Calculated properties

r2SCAN+rVV10 predicts that NpCuTlTe3 (Cmcm) has a mean Bader basin volume (Tl) of 30.5 Å³, a mean Bader basin volume (Cu) of 16.0 Å³, a mean Bader basin volume (Np) of 21.7 Å³ and a mean Bader basin volume (Te) of 38.3 Å³.

r2SCAN gives GaAuMg (P-62m) a mean Bader basin volume (Mg) of 6.0 Å³, a mean Bader basin volume (Au) of 28.9 Å³ and a mean Bader basin volume (Ga) of 18.1 Å³.

r2SCAN gives Al4Pd2ScSr (Amm2) a mean Bader basin volume (Sr) of 17.4 Å³, a mean Bader basin volume (Sc) of 13.2 Å³, a mean Bader basin volume (Pd) of 31.8 Å³ and a mean Bader basin volume (Al) of 15.1 Å³.

r2SCAN gives SnGaCa4N2 (Amm2) a mean Bader basin volume (Ca) of 14.2 Å³, a mean Bader basin volume (Ga) of 31.5 Å³, a mean Bader basin volume (Sn) of 38.9 Å³ and a mean Bader basin volume (N) of 20.1 Å³.

r2SCAN predicts that Au6Cu5Fe (Immm) has a mean Bader basin volume (Fe) of 10.5 Å³, a mean Bader basin volume (Cu) of 10.9 Å³ and a mean Bader basin volume (Au) of 18.5 Å³.

r2SCAN gives ordered Hf0.5Zr0.5P (P63mc) a mean Bader basin volume (Hf) of 13.2 Å³, a mean Bader basin volume (Zr) of 13.6 Å³ and a mean Bader basin volume (P) of 23.2 Å³.

r2SCAN gives ordered W0.75Mo0.25 (Cmcm) a mean Bader basin volume (W) of 16.2 Å³ and a mean Bader basin volume (Mo) of 14.8 Å³.

r2SCAN+U+rVV10 predicts that MnSO4·5H2O (P-1) has a mean Bader basin volume (Mn) of 10.0 Å³, a mean Bader basin volume (H) of 1.8 Å³, a mean Bader basin volume (S) of 3.6 Å³ and a mean Bader basin volume (O) of 16.8 Å³.

r2SCAN predicts that Ag4SiS4 (C2) has a mean Bader basin volume (Ag) of 19.5 Å³, a mean Bader basin volume (Si) of 5.8 Å³ and a mean Bader basin volume (S) of 25.4 Å³.

r2SCAN+rVV10 gives VBaRbS4 (P21/m) a mean Bader basin volume (Rb) of 28.2 Å³, a mean Bader basin volume (Ba) of 26.2 Å³, a mean Bader basin volume (V) of 9.5 Å³ and a mean Bader basin volume (S) of 33.3 Å³.

r2SCAN predicts that ordered In1.75Ga0.25O3 (C2/c) has a mean Bader basin volume (In) of 12.3 Å³, a mean Bader basin volume (Ga) of 7.6 Å³ and a mean Bader basin volume (O) of 13.3 Å³.

r2SCAN predicts that ZnCr2O7 (P21) has a mean Bader basin volume (Zn) of 9.8 Å³, a mean Bader basin volume (Cr) of 7.4 Å³ and a mean Bader basin volume (O) of 17.5 Å³.

r2SCAN gives IrHo (Pm-3m) a mean Bader basin volume (Ho) of 14.2 Å³ and a mean Bader basin volume (Ir) of 24.6 Å³.

r2SCAN predicts that Y3SeO7 (C2221) has a mean Bader basin volume (Y) of 12.5 Å³, a mean Bader basin volume (Se) of 8.5 Å³ and a mean Bader basin volume (O) of 13.8 Å³.

r2SCAN gives IrGe2 (I4/mcm) a mean Bader basin volume (Ir) of 18.5 Å³ and a mean Bader basin volume (Ge) of 14.6 Å³.

r2SCAN+rVV10 predicts that La4BiSe2S (Imma) has a mean Bader basin volume (La) of 23.9 Å³, a mean Bader basin volume (Bi) of 42.6 Å³, a mean Bader basin volume (Se) of 33.7 Å³ and a mean Bader basin volume (S) of 30.4 Å³.

r2SCAN gives RuCoZrSi2 (I-4m2) a mean Bader basin volume (Zr) of 13.9 Å³, a mean Bader basin volume (Co) of 12.9 Å³, a mean Bader basin volume (Ru) of 19.0 Å³ and a mean Bader basin volume (Si) of 13.2 Å³.

r2SCAN predicts that Ni3P2 (C2/m) has a mean Bader basin volume (Ni) of 10.3 Å³ and a mean Bader basin volume (P) of 13.7 Å³.

r2SCAN gives AmTaO2N (Ama2) a mean Bader basin volume (Am) of 18.6 Å³, a mean Bader basin volume (Ta) of 9.4 Å³, a mean Bader basin volume (O) of 11.8 Å³ and a mean Bader basin volume (N) of 12.8 Å³.

r2SCAN gives La8CaS12 (Cc) a mean Bader basin volume (Ca) of 13.7 Å³, a mean Bader basin volume (La) of 20.8 Å³ and a mean Bader basin volume (S) of 26.8 Å³.

r2SCAN predicts that VLaON2 (P1) has a mean Bader basin volume (La) of 17.4 Å³, a mean Bader basin volume (V) of 6.8 Å³, a mean Bader basin volume (O) of 11.6 Å³ and a mean Bader basin volume (N) of 12.3 Å³.

r2SCAN gives VLiCs2O4 (Cmc21) a mean Bader basin volume (Cs) of 34.3 Å³, a mean Bader basin volume (Li) of 3.1 Å³, a mean Bader basin volume (V) of 7.5 Å³ and a mean Bader basin volume (O) of 18.1 Å³.

r2SCAN gives ordered Cs0.5Na0.5BF4 (R-3) a mean Bader basin volume (Cs) of 35.4 Å³, a mean Bader basin volume (Na) of 8.3 Å³, a mean Bader basin volume (B) of 1.0 Å³ and a mean Bader basin volume (F) of 16.6 Å³.

r2SCAN gives Ni6CuZn (P-6m2) a mean Bader basin volume (Ni) of 11.0 Å³, a mean Bader basin volume (Cu) of 10.7 Å³ and a mean Bader basin volume (Zn) of 10.4 Å³.